Sr3Sc2HfO9 (space group P-3m1, No. 164) was studied in GGA-PBEsol, where its volume of the unit cell equals 205.7 Å³ and its number of formula units Z equals 1.
Within GGA-PBE, ThCr2Si2-type Co2ScSi2 is found to have a volume of the unit cell (Z = 2) of 136.6 Å³.
Within r²SCAN, CsCuTe (space group R-3, No. 148) is found to have a volume of the unit cell (hexagonal axes) of 2034 Å³, a number of formula units Z of 18 and a volume per atom of 37.66 Å³.
ScMgZn2 (space group Fm-3m, No. 225) was studied in r²SCAN, where its volume of the unit cell (16 atoms) equals 279.4 Å³ and its volume per atom equals 17.46 Å³.
Within r²SCAN+rVV10, Fr2Ga2As2O (space group C2/m, No. 12) is found to have a volume of the unit cell (14 atoms) of 376.9 Å³.
Nb2PbS (space group Imm2, No. 44) was studied in GGA-PBEsol, where its volume of the unit cell (8 atoms) equals 151.6 Å³ and its volume per atom equals 18.95 Å³.
Within r²SCAN+rVV10, ordered Cs0.4K1.6UO4 (space group I4/mmm, No. 139) is found to have a volume of the unit cell of 1273 Å³ and a number of atoms in the cell of 70.
Within r²SCAN+rVV10, RbPbCl3 (space group Pnma, No. 62) is found to have a volume of the unit cell of 593.0 Å³ and a number of atoms in the cell of 20.
Within PBE+SOC, trigonal Te (space group P3121, No. 152) is found to have a volume of the unit cell of 106.0 Å³, a number of atoms in the cell of 3 and a volume per atom of 35.33 Å³.
LuGeTe (space group P4/nmm, No. 129) was studied in DFT-LDA, where its volume of the unit cell equals 134.4 Å³, its number of formula units Z equals 2 and its volume per atom equals 22.40 Å³.
Within rVV10, wurtzite AlN (space group P63mc, No. 186) is found to have a volume of the unit cell (4 atoms) of 42.96 Å³ and a volume per atom of 10.74 Å³.
Within GGA-PBE, LiRuIn2 (space group Fm-3m, No. 225) is found to have a volume of the unit cell of 277.4 Å³ and a number of atoms in the cell of 16.
Within r²SCAN, B19 MoPt is found to have a volume of the unit cell of 60.50 Å³, a number of formula units Z of 2 and a volume per atom of 15.13 Å³.
Within PET-OMAD-S (machine-learned potential), Au3NbSe2Te2 (space group Cmm2, No. 35) is found to have a volume of the unit cell of 461.2 Å³, a number of formula units Z of 2 and a volume per atom of 28.82 Å³.
Within r²SCAN+D3(BJ), CSe2 (space group P42/mnm, No. 136) is found to have a volume of the unit cell of 184.5 Å³ and a number of formula units Z of 2.
Ga2AlB2As5 (space group P1, No. 1) was studied in r²SCAN, where its volume of the unit cell (20 atoms) equals 377.0 Å³.
Within HSE, MnPdF6 (space group Fm-3m, No. 225) is found to have a volume of the unit cell (32 atoms) of 492.5 Å³ and a volume per atom of 15.39 Å³.
ordered Cs0.5K0.5SbS0.5Se1.5 (space group P1, No. 1) was studied in r²SCAN, where its volume of the unit cell equals 295.7 Å³ and its number of atoms in the cell equals 8.
olivine-type Mg2GeSe4 was studied in r²SCAN, where its volume of the unit cell equals 670.3 Å³ and its number of formula units Z equals 4.
Within PET-OMat-S (machine-learned potential), VCr2O6 (space group Cmmm, No. 65) is found to have a volume of the unit cell of 367.0 Å³ and a number of formula units Z of 4.
RbCd4P2Bi (space group R-3m, No. 166) was studied in PET-MAD-S 1.6 (machine-learned potential), where its volume of the unit cell (hexagonal axes, Z = 3) equals 673.7 Å³.
Ag2HgSiTe4 (space group I-4, No. 82) was studied in HSEsol, where its volume of the unit cell equals 487.5 Å³ and its number of formula units Z equals 2.
Within r²SCAN, ZrRhAs (space group F-43m, No. 216) is found to have a volume of the unit cell of 223.7 Å³ and a number of formula units Z of 4.
Within SCAN+rVV10, Ca4Co (space group Pm-3m, No. 221) is found to have a volume of the unit cell (5 atoms) of 168.0 Å³.
Within GGA-PBEsol, RbCuS (space group Cmcm) is found to have a volume of the unit cell of 394.6 Å³, a number of formula units Z of 4 and a volume per atom of 32.89 Å³.
Sr2Al3 (space group Cmcm, No. 63) was studied in PET-OMAD-S (machine-learned potential), where its volume of the unit cell equals 572.1 Å³ and its number of atoms in the cell equals 20.
ordered Mg0.5Zn0.5Te (space group P3m1, No. 156) was studied in PET-OMat-S (machine-learned potential), where its volume of the unit cell (8 atoms) equals 256.2 Å³.
Cs3BrI2 (space group P-3m1, No. 164) was studied in HSE, where its volume of the unit cell (6 atoms) equals 336.9 Å³ and its volume per atom equals 56.15 Å³.
Within r²SCAN+U, Sr2CoGeO6 (space group I4/mmm) is found to have a volume of the unit cell of 228.2 Å³ and a number of atoms in the cell of 20.
Within HSE, Be3Al2Si3As8 (space group P-4) is found to have a volume of the unit cell (Z = 1) of 319.0 Å³.
SrTiO2Se (space group Pmm2) was studied in revTPSS, where its volume of the unit cell (5 atoms) equals 89.04 Å³.
RbCoO6Br (space group P312, No. 149) was studied in GGA-PBEsol, where its volume of the unit cell (Z = 1) equals 128.9 Å³.